Within r²SCAN, TaPbF7 (P21/m, monoclinic) is found to have a Pb 6s PDOS per atom integrated over occupied states of 1.9, an occupied Pb 6s band center relative to the valence band maximum of -3.57 eV, a Pb 6p PDOS per atom integrated over occupied states of 0.6, an occupied Pb 6p band center relative to the valence band maximum of -3.38 eV, a Ta 5d PDOS per atom integrated over occupied states of 2.0 and an occupied Ta 5d band center relative to the valence band maximum of -4.10 eV.

The (011) surface of Ni3MnFe2O8 (Imma) was studied in r2SCAN+U, where its E_surf equals 1.73 J/m^2.

Al3Nb2Ti3 (Immm, orthorhombic) was studied in r²SCAN, where its calculated E_gap equals 0.00 eV.

Within r2SCAN+rVV10, C20H20CuN10O8 (P-1, triclinic) is found to have an effective hole mass along a direction tilted 6° from the c axis of 11 m₀ and a hole mass 7° off the bc-plane normal of 21 m₀.

A neutral molybdenum vacancy (15-fold site) in NiMo9Si6 (C2, monoclinic) (supercell of 32 atoms) was studied in HSE06, where its density of states within about 0.4 eV of the Fermi energy equals 0.447 states/eV per atom.

wurtzite-derived Mg2SbN3(100) surface (Cmc21, orthorhombic) was studied in r²SCAN, where its E_surf equals 1.41 J/m^2.

Within r²SCAN, WTi6Sc2N9 (P1, triclinic) is found to have a D_calc of 6.40 g/cm^3, an atomization energy per atom of 6.64 eV per atom and a DOS at the Fermi level of 0.34 per eV per atom.

Within r²SCAN, Al7C3N3 (P63mc, hexagonal) is found to have a mean force-constant self-term for Al of 284 N/m, a mean force-constant self-term for C of 341 N/m and a mean force-constant self-term for N of 277 N/m.

Mobile holes (h⁺) in La2B4O9 (P-1, triclinic) was studied in r2SCAN + spin-orbit coupling (remark: The holes are so heavy that they may hop rather than move in bands, which the calculation assumes), where its Seebeck coefficient (1e+18 cm⁻³ doping, 300 K) equals 738 uV/K, its Seebeck coefficient (1e+19 cm⁻³ doping, 300 K) equals 540 uV/K, its Seebeck coefficient (1e+20 cm⁻³ doping, 300 K) equals 341 uV/K and its Seebeck coefficient (1e+21 cm⁻³ doping, 300 K) equals 136 uV/K.

ZnYSi (P63/mmc, hexagonal) was studied in r²SCAN, where its Y 4d PDOS per atom integrated over occupied states equals 2.3, its occupied Y 4d band centre relative to EF equals -2.34 eV, its Zn 3d PDOS per atom integrated over occupied states equals 9.9, its occupied Zn 3d band centre relative to EF equals -7.82 eV, its Si 3p PDOS per atom integrated over occupied states equals 3.6 and its occupied Si 3p band centre relative to EF equals -2.82 eV.

Within r2SCAN with HSE06 band edges, a uranium vacancy in PbUO4 (lead uranate) (Pbcm, orthorhombic) is found to have a (−/2−) level relative to the valence band maximum of 1.07 eV, a (−/2−) level's depth below the conduction band minimum of 2.06 eV, a (2−/4−) level relative to the valence band maximum of 1.08 eV, a (2−/4−) level's depth below the conduction band minimum of 2.06 eV, a (4−/6−) level relative to the valence band maximum of 1.70 eV and a (4−/6−) level's depth below the conduction band minimum of 1.43 eV.

AlGa3P2As2 (R3m, rhombohedral) (under biaxial strain of +3% in the (11-20) plane, other dimensions fixed) was studied in r²SCAN, where its lowest ω_opt(Γ) (< 0 if imaginary) equals 59.54 cm^-1.

Zn2AgLa (Cmcm, orthorhombic) was studied in r²SCAN, where its volume-normalized absorption cross section of a small nanosphere in water (400–700 nm) equals 21 μm²/μm³ and its volume-normalized absorption cross section of a small nanosphere in water (700–1350 nm) equals 5.2 μm²/μm³.

ZnTaZr2 (Pmmm, orthorhombic) was studied in r²SCAN, where its unscreened plasma frequency equals 4.75 eV, its root mean square (RMS) electron velocity on the Fermi surface equals 4.45 ×10⁵ m/s, its resistivity–mean free path product (ρλ) equals 10.5 ×10⁻¹⁶ Ω m², its minimum unscreened plasma frequency equals 3.52 eV, its plasma frequency along the direction where it is highest equals 5.49 eV and its product of resistivity and electron mean free path along the most favourable axis equals 7.70 ×10⁻¹⁶ Ω m².

Within r2SCAN+U+rVV10, zincblende boron monophosphide (F-43m, cubic) is found to have a D_calc of 2.98 g/cm^3 and an energy relative to competing phases of -305 meV atom⁻¹. In the lab, it shows a density of 2.97 g/cm³ (sphalerite, theoretical (X-ray) density).

Within r²SCAN, Cu2RhCa6 (P21/c, monoclinic) is found to have a ρλ product along the least favorable axis of 44.6 ×10⁻¹⁶ Ω m².

A neutral Ga vacancy (site 1 of 2) in In5Ga2PSb6 (Cm) (42-atom cell, from the pure elements) was studied in PBEsol, where its formation energy E_f equals 2.23 eV.

Within HSE06, W2Sr3O9 (C2/c, monoclinic) is found to have a calculated Eg (direct) of 4.32 eV.

Dy on Ba's site in Ba4Nb2TeO12 (R3m) (site 3a at 0 0 0, in the growth that favours it most) was studied in r2SCAN with HSE06 band edges, where its defect formation energy ΔHD,q (q = +1, EF = EV) equals -1.28 eV, its defect formation energy ΔHD,q (q = 0, EF = EV) equals 2.05 eV and its defect formation energy ΔHD,q (q = -1, EF = EV) equals 4.20 eV.

Mg5Pt3 (C2/m) was studied in r²SCAN, where its CIE L* equals 80, its CIELAB a* equals 5, its colour coordinate b* equals 3 and its colour coordinate C* (CIELAB) equals 6.

Within r2SCAN+rVV10, a PbTe(110) (Fm-3m)/CaIr2P2(10-10) (P3221) junction is found to have a separation work of 1.17 J/m^2 and a minimum distance across the interface d_min of 2.67 angstrom.

BaTe(100) (Fm-3m) deposited on CsHgF3(100) (Pm-3m) was studied in r2SCAN+rVV10 with HSE06 band edges, where its valence band offset of BaTe with respect to CsHgF3 equals 2.21 eV and its conduction band offset of BaTe with respect to CsHgF3 equals 1.92 eV.

C5N4 (R3c, rhombohedral) (at 2 gigapascals) was studied in HSE06+D3, where its volume per atom equals 12.9 Å³ per atom.

Within r²SCAN, Ga2Pt2NiMnTi2 (P-4m2, tetragonal) is found to have a Ti 3d PDOS per atom integrated over occupied states of 2.9, an occupied Ti 3d band centre relative to EF of -2.51 eV, a Mn 3d PDOS per atom integrated over occupied states of 5.7, an occupied Mn 3d band centre relative to EF of -2.86 eV, a Ni 3d PDOS per atom integrated over occupied states of 8.8 and an occupied Ni 3d band centre relative to EF of -2.29 eV.

Within r²SCAN, AuPt9Pd2 (P4/mmm, tetragonal) is found to have a Pd 4d PDOS per atom integrated over occupied states of 9.2, an occupied Pd 4d band centre relative to EF of -2.83 eV, a Pt 5d PDOS per atom integrated over occupied states of 8.9, an occupied Pt 5d band centre relative to EF of -3.20 eV, an Au 5d PDOS per atom integrated over occupied states of 9.7 and an occupied Au 5d band centre relative to EF of -4.38 eV.

W2VNbS8 (Pmm2, orthorhombic) was studied in HSE06, where its max abs(m) in V atomic spheres equals 0.91 Bohr magnetons, its max abs(m) in W atomic spheres equals 0.23 Bohr magnetons and its max abs(m) in Nb atomic spheres equals 0.23 Bohr magnetons.

Sc3Na4SbSe8 (R-3m, rhombohedral) was studied in r²SCAN, where its main component Vzz of the EFG tensor at Sc equals 0.46 ×10²¹ V/m², its Sc-site field-gradient asymmetry parameter equals 0.14, its magnitude of e²qQ/h at the Sc site equals 2.44 MHz, its highest Sc NQR frequency equals 0.521 MHz, its main component Vzz of the EFG tensor at Sb equals -2.16 ×10²¹ V/m² and its Sb-site field-gradient asymmetry parameter equals 0.00.

Within r²SCAN, NaInCr2O8·2H2O (C2/m) is found to have an effective mass of holes in the b direction of 1.8 m₀, a hole effective mass at 7 degrees from the direction perpendicular to the ab plane of 3.1 m₀ and a hole effective mass at 7° from the a axis of 16 m₀.

Ga3Au9La (C2/m, monoclinic) was studied in r²SCAN, where its closest Au–Ga contact distance equals 2.55 angstrom, its dNN(Ga–Ga) equals 2.70 angstrom and its closest La–Au contact distance equals 3.28 angstrom.

Within rVV10, fcc Ar (Fm-3m) (remark: doubtful) is found to have a directional harmonic mean hole mass ⟨1/mh*⟩⁻¹ of 2.305 m₀.

Within r2SCAN with HSE06 band edges, N on O's site in In2TeO6 (P321) (site 6g at 0.09 0.21 0.22) is found to have a (3+/2+) level's depth below the conduction band minimum of 2.53 eV, an acceptor ionization energy (0/−) of 2.53 eV and a (0/−) level's depth below the conduction band minimum of 0.56 eV.

Au6TaNbS8 (P-4m2) was studied in PBEsol, where its elastic stiffness c33 equals 87.83 GPa, its elastic stiffness c44 equals 15.45 GPa, its ω_max(Γ) of the simulation cell equals 380.7 cm^-1, its Hill-averaged Poisson ratio equals 0.282, its vL (polycrystal) equals 3.156 km/s and its polycrystalline shear wave velocity equals 1.737 km/s.